Calculated properties

* Ni6PtFe [Pmm2, No. 25]: EAM (force field) unit cell volume (8 atoms) 88.94 Å³
* CdZnMg4Se6 [C2/m, No. 12]: HSE06 volume of the conventional unit cell (Z = 2) 495.3 Å³
* TaPbGe2 [Pmm2, No. 25]: PBEsol unit cell volume (4 atoms) 100.4 Å³
* PtBe2S3 [P-4m2, No. 115]: HSE06 unit cell volume 378.0 Å³, number of atoms in the cell 24
* Zr5O3 [Cm, No. 8]: r2SCAN unit-cell volume (160 atoms) 2443 Å³
* Cd8Si8Sb15S [C2, No. 5]: r2SCAN volume of the conventional unit cell 1916 Å³, number of formula units Z 2, volume per atom 29.93 Å³
* GaIrMn2 [I-4m2, No. 119]: r2SCAN volume of the unit cell (8 atoms) 111.0 Å³, volume per atom 13.88 Å³
* Al5PtRu4 [P4/mmm, No. 123]: r²SCAN-L unit-cell volume (Z = 1) 135.7 Å³
* InSc2YN4 [Pmmm, No. 47]: r2SCAN cell volume V 100.5 Å³, number of atoms in the cell 8
* tin(IV) oxide (SnO2) [C2221, No. 20]: r2SCAN unit cell volume 546.5 Å³, number of formula units Z 8
* Ga3Co4 [I4/mmm, No. 139]: r2SCAN volume of the conventional unit cell 163.5 Å³, number of atoms in the cell 14
* Pt2ZrSe3Te3 [Cm, No. 8]: r²SCAN+D3(BJ) unit cell volume 453.9 Å³, number of atoms in the cell 18
* LaCu3Ge2 [P63/mmc]: r2SCAN cell volume V 207.1 Å³, number of formula units Z 2
* face-centered cubic iridium: GFN1-xTB (tight binding) volume of the conventional unit cell (4 atoms) 61.03 Å³
* IrRu [P-3m1, No. 164]: SCAN unit-cell volume (4 atoms) 54.30 Å³, volume per atom 13.57 Å³
* Sn2CuAg5 [Pmm2, No. 25]: PET-OMAD-S (machine-learned potential) unit cell volume (Z = 1) 139.3 Å³
* Cu5Te4 [Pmm2, No. 25]: PBEsol volume of the unit cell 181.6 Å³, number of atoms in the cell 9
* KBaHg6 [Amm2]: r2SCAN unit-cell volume (Z = 6) 1442 Å³, volume per atom 30.05 Å³
* La3EuPo4 [Pm-3m]: PBEsol (remark: doubtful) conventional cell volume (Z = 1) 280.2 Å³, volume per atom 35.02 Å³
* U2LuN3 [I4/mmm, No. 139]: r2SCAN unit cell volume 510.1 Å³, number of atoms in the cell 36
* AuLuSe2 [R-3m, No. 166]: r²SCAN+rVV10 unit cell volume (hexagonal axes, Z = 3) 336.4 Å³, volume per atom 28.03 Å³
* InW3 [P4/mmm, No. 123]: rev-vdW-DF2 unit cell volume 68.23 Å³, number of formula units Z 1
* Ti6OsAs2 [P-62m]: r2SCAN unit cell volume 145.7 Å³, number of atoms in the cell 9
* Au3Cu [R-3m]: PBEsol conventional cell volume (hexagonal axes, 12 atoms) 189.5 Å³, volume per atom 15.79 Å³
* Pt3SeS5 [R3, No. 146]: SCAN+rVV10 unit cell volume (hexagonal axes, Z = 3) 516.2 Å³, volume per atom 19.12 Å³
* TlAsTe2 [R3m, No. 160]: r2SCAN unit cell volume (hexagonal axes) 375.2 Å³, number of atoms in the cell 12
* wolframite-type MgMoO4 [P2/c]: PBEsol conventional cell volume 130.3 Å³, number of formula units Z 2
* AuTi5 [C2/m, No. 12]: r2SCAN conventional cell volume 201.8 Å³, number of formula units Z 2
* PdSiSe [Pca21, No. 29]: r2SCAN volume of the conventional unit cell (Z = 4) 214.4 Å³
* InNb3 [P4/mmm, No. 123]: r2SCAN unit-cell volume (Z = 1) 75.40 Å³
* C15 Rh2Sm: PBE0 unit cell volume 427.2 Å³, number of atoms in the cell 24, volume per atom 17.80 Å³
* Y3P [Pnma, No. 62]: r²SCAN+rVV10 unit cell volume (Z = 4) 421.9 Å³